r2SCAN with HSE06 band edges gives the P<sub>Si</sub> defect in Ca<sub>2</sub>Ba<sub>3</sub>Si<sub>2</sub>N<sub>6</sub> [#15] (at the allowed chemical potentials that minimize its formation energy) (remark: further charges may be stable) a formation energy with Fermi level in mid gap of -0.33 eV. PBEsol predicts that In<sub>2</sub>Co<sub>2</sub>Ir<sub>2</sub>ZrHf [#115] (ε<sub>biax</sub> = -2.4% in the (001) plane) (remark: doubtful) has an energy relative to the unstrained cell of 9.574 meV/atom. PBEsol predicts that Co<sub>2</sub>RuGeSi<sub>2</sub> [#99] has a bulk modulus of 204 GPa. r2SCAN+rVV10 gives CsNa2Tl3Cl6 [C2/m] a theoretical least direct gap of 3.55 eV and a theoretical band gap with spin-orbit coupling of 3.32 eV.